At the DFT (r2SCAN) level, Al5 Co6 Si1 in Cmmm shows a largest atomic moment of 0.68 μB, a magnetisation of 0.00 T, a size of the spin polarisation at Fermi level of 0.00 % and a lead of parallel spins over the best other order of -23 meV per magnetic atom.
At the DFT (r2SCAN) level, Si7 Sn1 in Cm ((001) biaxial strain, ε = -0.8%) shows a lowest optical phonon at the zone centre (negative if imaginary) of 74.76 cm⁻¹.
At the r2SCAN+U level, BaCd2CoF8 in P2/m shows a magnetisation of 0.19 T.
According to DFT (r2SCAN), the (100) surface of GdCu4In in F-43m (ending in half a plane of Gd over 2 Cu) has a moment within spheres of topmost atoms (Gd) of 7.13 μB.